First-principles data

* Bi2HgSe2Cl4 (Pnnm): r2SCAN, of the electrons alone, at long wavelengths refractive index 2.484, birefringence 0.308
* CdZn₂TeO₆ (R3): G0W0 from r2SCAN (with r2SCAN's spin-orbit coupling added) calculated least direct gap by G0W0 with spin-orbit coupling 3.25 eV, calculated excess of the least direct gap over the band gap by G0W0 with spin-orbit coupling 0.04 eV
* Cs3Rh4P4 (P4mm): r2SCAN+rVV10 density 4.14 g/cm³, energy above competing phases 86 meV/atom, cohesive energy 4.32 eV/atom
* LiCd₂AsI₂ (I-4m2): r2SCAN+rVV10 magnetic moment 0.00 μB/atom
* LiZn, thin (111)-oriented layer, thickness ~11 Å, Au replacing the outermost Li atoms: DFT (PBE) mean distance to the nearest neighbour 2.542 Å, height between the outermost atoms 8.863 Å, distance from a replaced site to the nearest atom of the rest of the film 2.457 Å
* fluorite-type PtAl₂ (Fm-3m): PET-OMat-S (machine-learned potential) (remark: without LO-TO splitting) highest zone-center phonon 269 cm-1
* W2Ni2BeB (Pmn21): r2SCAN meta-GGA formation energy -0.29 eV/atom
* CsAu₂TaSe₄ (P2): HSE06 hybrid DFT calculated least direct gap 2.43 eV
* BeAlCrO₄ (Pnma): r2SCAN+U lead of parallel spins with both orders on one structure -73.6 meV per magnetic atom, change of the lead of parallel spins for each 1% more volume 4.23 meV per magnetic atom, excess volume of parallel spins over the opposed order 0.49 %, size of the moments with parallel spins over that in the opposed order 1.01, share of the antiparallel order's lead that 1% more volume takes away 5.8 %, lead of the antiparallel order, with both orders on one structure 74 meV per magnetic atom
* ordered Mg₀.₅Cd₀.₅Se (P3m1): mBJ electron effective mass 0.22 m_e
* NaNbSe₂ (P6₃/mmc): HSE06+D3 calculated band gap 1.07 eV
* Rb₃CrN₃ (P-1): r2SCAN meta-GGA magnetic moment 0.00 μB/atom